First-principles data

crystal, symmetry, system, method, result
Sn4Bi, P21/c, -, r²SCAN+rVV10, convex hull distance ΔE_hull 129 meV per atom; E_coh per atom 3.15 eV per atom; electronic density of states at the Fermi level N(EF) 0.48 per eV per atom; bare Sommerfeld coefficient 5.70 mJ/(mol K²); volumetric mass density 7.93 g cm⁻³; SOC-corrected formation energy 0.134 eV per atom
Ta-Rh-Pd compound TaRhPd, Cmcm, -, r²SCAN, convex hull distance ΔE_hull 9 meV per atom; E_coh per atom 6.37 eV per atom; electronic density of states at the Fermi level N(EF) 0.27 per eV per atom; bare Sommerfeld coefficient 1.95 mJ/(mol K²); volumetric mass density 14.04 g cm⁻³; SOC-corrected formation energy -0.538 eV per atom
Ti-Rh-Al compound TiRh2Al3, -, "(110) film, about 8 Å thick (on the ordered crystal's own axes)", PBEsol+DMFT, electronic heat capacity coefficient 11.946 mJ/(mol K²)
francium manganese hydride Fr3MnH6, Fm-3m, -, r²SCAN, convex hull distance ΔE_hull 46 meV per atom; electronic density of states at the Fermi level N(EF) 0.21 per eV per atom; bare Sommerfeld coefficient 4.9 mJ/(mol K²); volumetric mass density 5.71 g cm⁻³; SOC-corrected formation energy -0.148 eV per atom